DFT results

formula & space group & system & functional & share of the lattice thermal conductivity that is tunnelling between modes at 300 K by the Boltzmann equation in r2SCAN, with one element's mass changed [%] & share of the heat-carrying phonons' scattering that is by four-phonon collisions at 300 K by the Boltzmann equation in r2SCAN, with one element's mass changed [%] & free path beyond which half of the heat is carried at 300 K by the Boltzmann equation in r2SCAN, with one element's mass changed [nm] & lattice thermal conductivity along a at 300 K by the Boltzmann equation in r2SCAN, with one element's mass changed [W/(m K)] & lattice thermal conductivity along b at 300 K by the Boltzmann equation in r2SCAN, with one element's mass changed [W/(m K)] & lattice thermal conductivity along c at 300 K by the Boltzmann equation in r2SCAN, with one element's mass changed [W/(m K)] \\
\hline
Tm2PtO2Se2Cl2 & P-3m1 & temperature: 300, mass of: O, mass: 300.0 & Boltzmann equation in r2SCAN+rVV10, with O's mass set to 300 & 1 & 6 & 170.9 & 32.42 & 32.42 & 0.49 \\